Simulation summary

Compound & Symmetry & System & Method & Remark & Result \\
\hline
α-quartz SiO$_2$ & P3$_2$21 & nearest-neighbor C$_{\mathrm{O}}$–K$_{\mathrm{i}}$ pair & HSE06 hybrid DFT & C_O–K_i(+2) may not be converged & pairing energy ((C$_{\mathrm{O}}$-K$_{\mathrm{i}}$)$^{2+}$ from C$_{\mathrm{O}}^{+}$ + K$_{\mathrm{i}}^{+}$, energy cost of separating the pair) 0.20 eV \\
wurtzite GaN & - & nearest-neighbor Cd$_{\mathrm{Ga}}$–Ga$_{\mathrm{i}}$ pair & HSE06 hybrid DFT & - & pairing energy (p-type limit, E$_F$ = E$_v$, energy cost of separating the pair) 1.93 eV; pairing energy (E$_F$ = E$_v$ + E$_g$/2, energy cost of separating the pair) 2.40 eV; pairing energy (n-type limit, E$_F$ = E$_c$, energy cost of separating the pair) 0.94 eV; pairing energy (neutral defects, energy cost of separating the pair) 3.67 eV \\
wurtzite AlN & - & nearest-neighbor O$_{\mathrm{N}}$–N$_{\mathrm{i}}$ pair & r2SCAN meta-GGA & O_N–N_i(+2) is lower with its parts further apart; the host may rearrange around O_N–N_i(+2) & pairing energy ((O$_{\mathrm{N}}$-N$_{\mathrm{i}}$)$^{2+}$ from O$_{\mathrm{N}}^{+}$ + N$_{\mathrm{i}}^{+}$, energy cost of separating the pair) -1.21 eV \\
cubic InP & F$\bar{4}$3m & nearest-neighbor O$_{\mathrm{P}}$–P$_{\mathrm{In}}$ pair & r2SCAN meta-GGA & - & pairing energy ((O$_{\mathrm{P}}$-P$_{\mathrm{In}}$)$^{3+}$ from O$_{\mathrm{P}}^{+}$ + P$_{\mathrm{In}}^{2+}$, energy cost of separating the pair) 0.04 eV; pairing energy ((O$_{\mathrm{P}}$-P$_{\mathrm{In}}$)$^{+}$ from O$_{\mathrm{P}}^{+}$ + P$_{\mathrm{In}}^{0}$, energy cost of separating the pair) 1.88 eV \\
α-quartz GeO$_2$ & - & nearest-neighbor P$_{\mathrm{Ge}}$–V$_{\mathrm{Ge}}$ pair & PBE0 & P_Ge–v_Ge(-3) may not be converged; P_Ge–v_Ge can rearrange into a lower defect; v_Ge(-4) may not be converged; v_Ge can rearrange into a lower defect & pairing energy ((P$_{\mathrm{Ge}}$-V$_{\mathrm{Ge}}$)$^{3-}$ from P$_{\mathrm{Ge}}^{+}$ + V$_{\mathrm{Ge}}^{4-}$, energy cost of separating the pair) 2.76 eV \\
bixbyite In$_2$O$_3$ & Ia$\bar{3}$ & nearest-neighbor Al$_{\mathrm{In}}$–C$_{\mathrm{O}}$ pair & HSE06 hybrid DFT & Al_In–C_O(+6) may not be converged; C_O(+6) may not be converged & pairing energy ((Al$_{\mathrm{In}}$-C$_{\mathrm{O}}$)$^{6+}$ from Al$_{\mathrm{In}}^{0}$ + C$_{\mathrm{O}}^{6+}$, energy cost of separating the pair) 1.26 eV \\
wurtzite ZnO & - & nearest-neighbor Sn$_{\mathrm{Zn}}$–Sn$_{\mathrm{Zn}}$ pair & HSE06 hybrid DFT & Sn_Zn–Sn_Zn(+4) may not be converged & pairing energy ((Sn$_{\mathrm{Zn}}$-Sn$_{\mathrm{Zn}}$)$^{4+}$ from Sn$_{\mathrm{Zn}}^{2+}$ + Sn$_{\mathrm{Zn}}^{2+}$, energy cost of separating the pair) -1.47 eV \\
β-Ga$_2$O$_3$ & - & nearest-neighbor F$_{\mathrm{O}}$–O$_{\mathrm{i}}$ pair & r2SCAN meta-GGA & the host may rearrange around F_O–O_i(+2) & pairing energy ((F$_{\mathrm{O}}$-O$_{\mathrm{i}}$)$^{2+}$ from F$_{\mathrm{O}}^{+}$ + O$_{\mathrm{i}}^{+}$, energy cost of separating the pair) -0.19 eV \\
monoclinic HfO$_2$ & - & nearest-neighbor Y$_{\mathrm{Hf}}$–Li$_{\mathrm{i}}$ pair & HSE06 hybrid DFT & some electrons of Y_Hf–Li_i(-2) may be the host's own; some electrons of Li_i(-1) may be the host's own & pairing energy (n-type limit, E$_F$ = E$_c$, energy cost of separating the pair) -0.07 eV \\
β-Si$_3$N$_4$ & P6$_3$/m & nearest-neighbor C$_{\mathrm{Si}}$–Mg$_{\mathrm{Si}}$ pair & PBE0 & the host may rearrange around C_Si–Mg_Si(+1) & pairing energy ((C$_{\mathrm{Si}}$-Mg$_{\mathrm{Si}}$)$^{+}$ from C$_{\mathrm{Si}}^{+}$ + Mg$_{\mathrm{Si}}^{0}$, energy cost of separating the pair) 2.89 eV \\
alpha-BeO & - & nearest-neighbor V$_{\mathrm{Be}}$–H$_{\mathrm{i}}$ pair & HSE06 hybrid DFT & - & pairing energy ((V$_{\mathrm{Be}}$-H$_{\mathrm{i}}$)$^{+}$ from V$_{\mathrm{Be}}^{0}$ + H$_{\mathrm{i}}^{+}$, energy cost of separating the pair) 2.10 eV; pairing energy ((V$_{\mathrm{Be}}$-H$_{\mathrm{i}}$)$^{0}$ from V$_{\mathrm{Be}}^{-}$ + H$_{\mathrm{i}}^{+}$, energy cost of separating the pair) 2.99 eV; pairing energy ((V$_{\mathrm{Be}}$-H$_{\mathrm{i}}$)$^{-}$ from V$_{\mathrm{Be}}^{2-}$ + H$_{\mathrm{i}}^{+}$, energy cost of separating the pair) 3.81 eV; pairing energy ((V$_{\mathrm{Be}}$-H$_{\mathrm{i}}$)$^{3-}$ from V$_{\mathrm{Be}}^{2-}$ + H$_{\mathrm{i}}^{-}$, energy cost of separating the pair) -0.92 eV \\
zinc-blende GaAs & - & nearest-neighbor Ga$_{\mathrm{As}}$–In$_{\mathrm{Ga}}$ pair & r2SCAN meta-GGA & - & pairing energy ((Ga$_{\mathrm{As}}$-In$_{\mathrm{Ga}}$)$^{+}$ from Ga$_{\mathrm{As}}^{+}$ + In$_{\mathrm{Ga}}^{0}$, energy cost of separating the pair) 0.10 eV; pairing energy ((Ga$_{\mathrm{As}}$-In$_{\mathrm{Ga}}$)$^{0}$ from Ga$_{\mathrm{As}}^{0}$ + In$_{\mathrm{Ga}}^{0}$, energy cost of separating the pair) 0.11 eV; pairing energy ((Ga$_{\mathrm{As}}$-In$_{\mathrm{Ga}}$)$^{-}$ from Ga$_{\mathrm{As}}^{-}$ + In$_{\mathrm{Ga}}^{0}$, energy cost of separating the pair) 0.07 eV; pairing energy ((Ga$_{\mathrm{As}}$-In$_{\mathrm{Ga}}$)$^{2-}$ from Ga$_{\mathrm{As}}^{2-}$ + In$_{\mathrm{Ga}}^{0}$, energy cost of separating the pair) -0.12 eV \\